Calculated properties

With PET-OMAD-S (machine-learned potential), we obtain for cubic AlZnAuSc (space group F$\bar{4}$3m, No. 216) a unit cell volume of 264.7 Å³ and a number of atoms in the cell of 16.
Calculations on cubic AlPd$_2$Mg (space group Fm$\bar{3}$m, No. 225) with WC yield a unit cell volume (Z = 4) of 238.4 Å³ and a volume per atom of 14.90 Å³.
With RPBE, we obtain for A15 IrNb$_3$ a volume of the conventional unit cell of 139.8 Å³, a number of atoms in the cell of 8 and a volume per atom of 17.47 Å³.
Calculations on rhombohedral ZnMg$_6$S$_2$Se$_5$ (space group R3m, No. 160) with GGA-PBEsol yield a cell volume V (hexagonal axes) of 1030 Å³ and a number of atoms in the cell of 42.
Calculations on ZrNbMo (space group I4mm) with r²SCAN yield a unit cell volume of 111.8 Å³ and a number of formula units Z of 2.
With GGA-PBE, we obtain for Suzuki-type Li6MgBr8 (space group Fm-3m) a volume of the conventional unit cell (60 atoms) of 1371 Å³.
Calculations on rhombohedral Zn$_{17}$ScLa (space group R3m, No. 160) with r²SCAN yield a unit cell volume (hexagonal axes) of 889.2 Å³ and a number of atoms in the cell of 57.
With EAM (force field), we obtain for tetragonal Cu$_4$Ni$_3$ (space group I4/mmm, No. 139) a volume of the conventional unit cell (Z = 2) of 161.7 Å³.
Calculations on SrCu2O3 (space group Cmmm) with r2SCAN+U yield a unit cell volume (Z = 2) of 158.6 Å³.
Calculations on hexagonal Al$_3$NiCoPdHf$_3$ (space group P$\bar{6}$, No. 174) with r²SCAN yield a volume of the conventional unit cell of 142.9 Å³ and a number of atoms in the cell of 9.
Calculations on monoclinic ZnPdP$_4$ (space group Pc, No. 7) with GGA-PBEsol yield a unit cell volume of 200.3 Å³, a number of atoms in the cell of 12 and a volume per atom of 16.69 Å³.
With r²SCAN, we obtain for tetragonal Ni$_4$DyAs$_2$ (space group P4$_2$/mnm, No. 136) a cell volume V (14 atoms) of 193.3 Å³.
Calculations on tetragonal BeTa$_2$ (space group I4/mcm, No. 140) with GGA-PBE yield a unit cell volume (12 atoms) of 178.8 Å³.
Calculations on cubic Al$_2$CuNi (space group Fm$\bar{3}$m, No. 225) with LDA yield a volume of the unit cell of 188.5 Å³, a number of formula units Z of 4 and a volume per atom of 11.78 Å³.
With r²SCAN, we obtain for monoclinic Nb$_8$Ba$_5$TlKO$_{26}$ (space group P2, No. 3) a cell volume (41 atoms) of 644.5 Å³ and a volume per atom of 15.72 Å³.
With r²SCAN, we obtain for rhombohedral NiRu$_3$La$_2$ (space group R$\bar{3}$m, No. 166) a cell volume V (hexagonal axes) of 327.8 Å³, a number of atoms in the cell of 18 and a volume per atom of 18.21 Å³.
With MACE-MPA-0 (machine-learned potential), we obtain for rhombohedral lanthanum ferrite a cell volume (hexagonal axes, Z = 6) of 376.5 Å³.
With SevenNet-0 (machine-learned potential), we obtain for monoclinic TiZr$_2$HfO$_8$ (space group Cm, No. 8) a volume of the conventional unit cell of 335.5 Å³, a number of formula units Z of 2 and a volume per atom of 13.98 Å³.
With r²SCAN, we obtain for rhombohedral Pb$_2$AgLiCl$_6$ (space group R3, No. 146) a unit cell volume (hexagonal axes, Z = 3) of 795.1 Å³.
Calculations on trigonal Mg$_2$Sc$_6$H$_{11}$ (space group P3m1, No. 156) with r²SCAN yield a volume of the conventional unit cell of 209.4 Å³, a number of atoms in the cell of 19 and a volume per atom of 11.02 Å³.
Calculations on tetragonal Ni$_4$Nb$_5$P$_4$ (space group I4/m, No. 87) with r2SCAN+rVV10 yield a unit cell volume of 343.7 Å³ and a number of atoms in the cell of 26.
Calculations on rhombohedral In$_5$As$_4$Sb (space group R3m, No. 160) with LDA yield a unit cell volume (hexagonal axes) of 865.0 Å³ and a number of atoms in the cell of 30.
With GGA-PBEsol, we obtain for 2H-silicon carbide a unit cell volume (Z = 2) of 41.40 Å³.
With HSE, we obtain for cubic BeLi$_2$Ge (space group F$\bar{4}$3m, No. 216) a unit-cell volume (Z = 4) of 194.4 Å³ and a volume per atom of 12.15 Å³.
With GGA-PBEsol, we obtain for triclinic AuKSe$_2$O$_8$ (space group P$\bar{1}$, No. 2) a conventional cell volume of 219.1 Å³ and a number of formula units Z of 1.
With GGA-PBEsol, we obtain for La2MnO4 (space group I4/mmm) a volume of the conventional unit cell of 185.0 Å³ and a number of atoms in the cell of 14.
Calculations on monoclinic Zn$_2$NH$_2$F$_3$ (space group C2, No. 5) with HSE yield a unit cell volume of 245.0 Å³, a number of atoms in the cell of 16 and a volume per atom of 15.31 Å³.
Calculations on α-nitrogen (space group Pa$\bar{3}$, No. 205) with rev-vdW-DF2 (remark: doubtful: two programs disagree under rev-vdW-DF2) yield a volume of the unit cell of 171.0 Å³, a number of atoms in the cell of 8 and a volume per atom of 21.37 Å³.
With PET-OMAD-S (machine-learned potential), we obtain for rhombohedral MgBa$_3$C$_4$N$_8$ (space group R$\bar{3}$m, No. 166) a conventional cell volume (hexagonal axes) of 823.2 Å³ and a number of atoms in the cell of 48.
Calculations on PbSiC2 (space group P-4m2) with r²SCAN yield a volume of the conventional unit cell of 55.30 Å³ and a number of formula units Z of 1.
With r²SCAN, we obtain for D03 Fe$_3$Ge (remark: doubtful) a unit cell volume of 190.2 Å³ and a number of atoms in the cell of 16.
Calculations on rhombohedral HgCa (space group R$\bar{3}$m, No. 166) with GGA-PBEsol yield a unit-cell volume (hexagonal axes, Z = 3) of 154.9 Å³.